{"compound": "Sb2SiO5", "space_group": "C2/c", "method": "PBEsol", "volume of the unit cell [Å³]": 1085, "number of formula units Z": 8}
{"compound": "Si", "space_group": "P4_2/mnm", "method": "SCC-DFTB (tight binding)", "volume of the unit cell [Å³]": 278.5, "number of atoms in the cell": 12, "volume per atom [Å³]": 23.21}
{"compound": "SrCaZn2Si2", "space_group": "P-3m1", "method": "LDA", "volume of the unit cell (6 atoms) [Å³]": 125.9}
{"compound": "TiMo3N3", "space_group": "Pm-3m", "method": "r2SCAN", "volume of the unit cell [Å³]": 75.46, "number of atoms in the cell": 7}
{"compound": "Lu3TaO7", "space_group": "Pnma", "method": "r2SCANh", "volume of the unit cell [Å³]": 557.0, "number of formula units Z": 4}
{"compound": "K2NaAg3C6", "space_group": "C2/m", "method": "r2SCAN", "volume of the unit cell [Å³]": 531.7, "number of atoms in the cell": 24, "volume per atom [Å³]": 22.15}
{"compound": "β-O", "method": "PBEsol+D3", "volume of the unit cell (hexagonal axes) [Å³]": 117.6, "number of atoms in the cell": 6}
{"compound": "Ca3Pd6Sn2", "space_group": "Im-3m", "method": "r2SCAN", "volume of the unit cell [Å³]": 925.8, "number of formula units Z": 4}